Computed values

| Formula | Symmetry | Functional | Remark | Result |
|---|---|---|---|---|
| Fr4FeSbCl12 | P4/mmm | r²SCAN+U+rVV10 | - | volume of the conventional unit cell (Z = 1) 557.8 Å³ |
| Ru3Au5 | P4/mmm | r2SCAN | - | unit cell volume (Z = 1) 139.8 Å³ |
| intermetallic TiCuGa2 | Cmcm | r2SCAN | - | unit cell volume (16 atoms) 234.8 Å³ |
| zirconium titanium molybdenum carbide (Zr2Ti3MoC6) | P4/mmm | PET-MAD-S 1.6 (machine-learned potential) | - | unit-cell volume (Z = 1) 134.9 Å³ |
| Cu2BiSbS2F4 | Amm2 | PBEsol | - | unit cell volume 339.2 Å³; number of formula units Z 2 |
| ordered Cd0.75Mg0.25 | R-3m | PBE | - | unit cell volume (hexagonal axes) 268.1 Å³; number of atoms in the cell 12 |
| barium gallium oxide (Ba3Ga2O6) | R-3c | r2SCAN | - | unit cell volume (hexagonal axes) 1187 Å³; number of atoms in the cell 66 |
| Cs2LiInCl6 | P4/mmm | MACE-MPA-0 (machine-learned potential) | doubtful: it relaxed to a cell whose proportions differ from the given one's by over 8% | unit-cell volume (Z = 1) 321.4 Å³ |
| CdSbP | C2 | B3LYP | - | cell volume V 346.9 Å³; number of formula units Z 4 |
| orthorhombic dimolybdenum carbide | - | optB88-vdW | - | unit cell volume (Z = 4) 150.8 Å³ |
| ThSiN | R-3m | r²SCAN+D4 | - | volume of the unit cell (hexagonal axes, 18 atoms) 344.3 Å³; volume per atom 19.13 Å³ |
| zirconium dibromide (ZrBr2) | R3m | r²SCAN+rVV10 | - | volume of the conventional unit cell (hexagonal axes) 223.7 Å³; number of atoms in the cell 9 |
| intermetallic Hf2Al | I4/mcm | r²SCAN+rVV10 | - | cell volume (12 atoms) 240.8 Å³ |
| wurtz-stannite Cu2CdSiS4 | - | r2SCAN | - | unit cell volume 305.4 Å³; number of atoms in the cell 16 |
| ordered Rb0.25K0.75I | Cmmm | r2SCAN | - | volume of the conventional unit cell (16 atoms) 738.8 Å³; volume per atom 46.18 Å³ |
| intermetallic Nb3Co2Mg3 | P-62m | r2SCAN | - | unit cell volume (Z = 1) 132.0 Å³; volume per atom 16.50 Å³ |
| BaMg2Bi2 | P-3m1 | r²SCAN+rVV10 | - | unit cell volume 168.9 Å³; number of formula units Z 1 |
| GeSi2N4 | P21/m | PET-MAD-S 1.6+D3(BJ) (machine-learned potential) | - | unit-cell volume 152.8 Å³; number of formula units Z 2 |
| chromium metaphosphate (CrP3O9) | Cc | r²SCAN+U | - | unit-cell volume 631.8 Å³; number of formula units Z 4 |
| dichromium boride (Cr2B) | I4/mcm | r²SCAN+rVV10 | - | unit cell volume (12 atoms) 110.2 Å³; volume per atom 9.184 Å³ |
| PSCl | P3m1 | rVV10 | - | unit-cell volume (3 atoms) 63.00 Å³ |
| bismuth rhodium oxide (BiRhO3) | R3c | r2SCAN | - | unit cell volume (hexagonal axes) 371.4 Å³; number of atoms in the cell 30 |
| ZnPI | Cmcm | HSE06+D3(BJ) | - | cell volume V (Z = 4) 312.0 Å³ |
| MnGe4Te5 | I4 | r2SCAN | not the ground state | cell volume V 534.1 Å³; number of atoms in the cell 20; volume per atom 26.71 Å³ |
| AlGaB2N4 | Amm2 | LDA | - | unit cell volume 128.7 Å³; number of formula units Z 2 |
| InGa3Sb3As | R3m | r²SCAN+rVV10 | - | volume of the unit cell (hexagonal axes) 680.4 Å³; number of formula units Z 3 |
| intermetallic LaPd2Sn2 | C2/m | PET-OMat-S (machine-learned potential) | - | unit cell volume 236.3 Å³; number of formula units Z 2; volume per atom 23.63 Å³ |
| tantalum molybdenum nitride (Ta8MoN15) | C2/m | r2SCAN | - | volume of the unit cell (96 atoms) 1222 Å³ |
| SrAuCl | Pnma | r²SCAN+rVV10 | - | conventional cell volume (12 atoms) 317.5 Å³ |
| sodium strontium chromium oxide (NaSrCrO4) | P21/m | r²SCAN+U | - | unit cell volume (14 atoms) 205.9 Å³; volume per atom 14.71 Å³ |
| InSnTe2 | R-3m | r²SCAN+rVV10 | - | conventional cell volume (hexagonal axes, Z = 3) 367.6 Å³ |
| CdAlAsTe | P3m1 | HSE06 | - | volume of the unit cell (Z = 1) 113.0 Å³ |